Simulation summary

Task: estimate the r2SCAN+rVV10 result for monoclinic Pb$_{3}$S$_{2}$Cl$_{2}$ (space group C2/m, no. 12).
Answer: lead 6s occupation number per atom 1.9, barycentre of the filled part of the Pb 6s band referenced to the valence band edge E$_{v}$ -6.91 eV, lead 6p occupation number per atom 1.4, sulfur 3p occupation number per atom 4.7, barycentre of the filled part of the S 3p band referenced to the valence band edge E$_{v}$ -1.91 eV and chlorine 3p occupation number per atom 5.5